{"compound": "Co6NiRh intermetallic", "space_group": "P-6m2, hexagonal", "method": "r²SCAN", "magnetic moment [μB per formula unit]": 12.38}
{"compound": "Co2NiAl4 intermetallic", "space_group": "R3m, rhombohedral", "method": "GGA-PBEsol", "remark": "another spin order may be lower", "magnetic moment [μB per formula unit]": 1.11}
{"compound": "Mn2VAl intermetallic", "space_group": "P4/mmm, tetragonal", "method": "r²SCAN", "magnetic moment [μB per formula unit]": 4.21}
{"compound": "V2CN", "space_group": "P63/mmc, hexagonal", "method": "r²SCAN", "magnetic moment [μB per formula unit]": 0.00}